Computed values

formula, space group, theory, magnetization M [Bohr magnetons per atom]
C2 K2 Mg1 O6, P6₃mc, r²SCAN+rVV10, 0.00